Simulation summary

Compound, Symmetry, Case, Functional, Remark, Result
mullite-type Al4Bi2O9, -, "vacant aluminum site, Wyckoff position 4e at (0, 0, 0.26)", HSE06 hybrid DFT, further charges may be stable, (−2/−3) defect level above the top of the valence band 1.48 eV; (−2/−3) defect level below the bottom of the conduction band 2.62 eV
ScAlO3 perovskite, Pnma, Al on Sc's site, r²SCAN with HSE06 band edges, further charges may be stable, (+1/0) defect level above the top of the valence band 0.71 eV; (+1/0) defect level below the bottom of the conduction band 5.86 eV
BO9Tb3W, P6_3, "nitrogen at the oxygen position, Wyckoff 6c, x = 0.13, y = 0.62, z = 0.22", DD-RSH-CAM, further charges may be stable; 4f levels left out, (+3/+2) defect level above the top of the valence band 1.27 eV; (+3/+2) defect level below the bottom of the conduction band 4.91 eV; (+2/−1) defect level above the top of the valence band 2.91 eV; (+2/−1) defect level below the bottom of the conduction band 3.27 eV
As2Ga2Sr, P2/m, "silicon at the arsenic position, on the 2m position with fractional coordinates 0.45, 0, 0.25", r²SCAN with HSE06 band edges, -, (0/−1) defect level above the top of the valence band 0.01 eV; (0/−1) defect level below the bottom of the conduction band 0.81 eV
O4Y2, C2/m, "nitrogen at the oxygen position, lattice site 4i, frac. coords [0.41, 0, 0.56]", r²SCAN with HSE06 band edges, -, (+1/0) defect level above the top of the valence band 2.13 eV; (+1/0) defect level below the bottom of the conduction band 3.62 eV; (0/−1) defect level above the top of the valence band 2.67 eV; (0/−1) defect level below the bottom of the conduction band 3.07 eV
Sr2CuGaO3S, P4/nmm, interstitial H, HSE06 hybrid DFT, -, (+1/−1) defect level above the top of the valence band 1.32 eV; (+1/−1) defect level below the bottom of the conduction band 0.74 eV
CdS3Zn2, Cc, "lithium at the zinc position, crystallographic site 4a located at 0.0, 0.25, 0.5", r²SCAN with HSE06 band edges, further charges may be stable, (+1/−1) defect level above the top of the valence band 0.15 eV; (+1/−1) defect level below the bottom of the conduction band 2.67 eV
zinc-blende InAs, F-43m, S on As's site, r²SCAN+rVV10 with HSE06 band edges, further charges may be stable, (+1/0) defect level above the top of the valence band 0.42 eV; (+1/0) defect level below the bottom of the conduction band 0.00 eV
"melt-quenched amorphous La–Al–O (20 at.% La, 20 at.% Al and 60 at.% O)", -, "lead at the aluminum position, mean of the individual site values", HSE06 hybrid DFT, this method failed its lab check; a learned potential made the glass, (+1/0) defect level above the top of the valence band 2.29 eV; (+1/0) defect level below the bottom of the conduction band 2.98 eV; (0/−1) defect level above the top of the valence band 1.91 eV; (0/−1) defect level below the bottom of the conduction band 3.36 eV; (+1/−1) defect level above the top of the valence band 2.10 eV; (+1/−1) defect level below the bottom of the conduction band 3.17 eV
alpha-aluminium oxide, -, complex formed by fluorine at the oxygen position and lanthanum at the aluminum position, r2SCAN meta-GGA, -, (+2/+1) defect level above the top of the valence band -0.10 eV; (+1/−1) defect level above the top of the valence band 6.17 eV
SiP2O7 (silicon diphosphate), P6_3/m, vanadium at the silicon position, r²SCAN with HSE06 band edges, -, (+1/0) defect level above the top of the valence band 2.15 eV; (+1/0) defect level below the bottom of the conduction band 6.04 eV; (0/−1) defect level above the top of the valence band 3.98 eV; (0/−1) defect level below the bottom of the conduction band 4.20 eV; (−1/−2) defect level above the top of the valence band 6.85 eV; (−1/−2) defect level below the bottom of the conduction band 1.33 eV
Ag2Ga2Se3Te, C2, vacant silver site, HSE06 hybrid DFT, -, (0/−1) defect level above the top of the valence band 0.04 eV; (0/−1) defect level below the bottom of the conduction band 1.33 eV
RbTmO2, R-3m, interstitial O, HSE06 hybrid DFT, 4f levels left out, (+1/0) defect level above the top of the valence band 0.69 eV; (+1/0) defect level below the bottom of the conduction band 4.47 eV; (0/−2) defect level above the top of the valence band 3.34 eV; (0/−2) defect level below the bottom of the conduction band 1.81 eV
ecandrewsite (zinc metatitanate), -, interstitial titanium, DD-RSH-CAM, -, (+4/+3) defect level above the top of the valence band 3.31 eV; (+4/+3) defect level below the bottom of the conduction band 2.75 eV; (+3/+2) defect level above the top of the valence band 4.07 eV; (+3/+2) defect level below the bottom of the conduction band 2.00 eV
LaY7O12, C2/c, interstitial H, r²SCAN with HSE06 band edges, further charges may be stable, (+1/−1) defect level above the top of the valence band 3.27 eV; (+1/−1) defect level below the bottom of the conduction band 2.30 eV
m-hafnium dioxide, -, complex formed by strontium at the hafnium position and a vacant oxygen site, PBE0, at or just beyond a band edge in HSE06, (−2/−3) defect level above the top of the valence band 6.10 eV; (−2/−3) defect level below the bottom of the conduction band 0.35 eV